First-principles data

In3GaSe4 in Pm, sheet, 1 layer / r2SCAN+D4 (remark: doubtful) / surface EA: 4.27 eV
InSe, ultrathin sheet, two layers, turned 180°, Se over Se / r2SCAN+rVV10 / EA: 4.38 eV
TiSnS4 in P2/m, sheet, 1 layer / vdW-DF / surface EA: 6.47 eV
(1 0 0)-oriented GeHfO4 surface in Cmmm, 9.8 Å film / PBE / surface EA: 6.99 eV
(1 0 0)-oriented rutile GeO2 surface in P4_2/mnm, 4.4 Å film / r2SCAN / surface EA: 5.64 eV
stishovite (SiO2), (1 0 0)-oriented surface, 12.6 Å film / LDA / surface EA: 4.10 eV [measured: SiO2 (amorphous): surface electron affinity = 0.9 eV (300 K, approximate)]
β-GaAlO3 in C2/m, (100) surface, 11.8 Å film / vdW-DF / surface EA: 3.94 eV
(1 1 1)-oriented diamond cubic Si surface, 12.6 Å film, hydrogen-capped / HSE06 / surface EA: 3.51 eV
thorite (ThSiO4), (1 1 0)-oriented surface, 10.1 Å film / r2SCAN / surface EA: 2.53 eV
(11-20)-oriented AgCrS2 surface in R3m, 6.9 Å film / PBEsol / surface EA: 4.72 eV
(10-10)-oriented wurtzite MgTe surface, 15.8 Å film / PBE / surface EA: 3.37 eV
HfSSe, sheet / PBE / EA: 4.96 eV